Cs$_2$SICl$_3$Br$_2$ in Fmm2, no. 42 by DFT-PBEsol => conventional cell volume (36 atoms) 1172 Å³
Cu$_4$KSe$_3$ in P4/mmm, no. 123 by DFT-PBEsol => conventional cell volume 149.9 Å³, number of formula units Z 1
PdTa$_2$Se in C2/m, no. 12 by DFT-r2SCAN => conventional cell volume 276.8 Å³, number of atoms in the cell 16
Cu$_2$BaO$_4$ in Imma, no. 74 by r²SCAN+U => conventional cell volume 439.3 Å³, number of formula units Z 4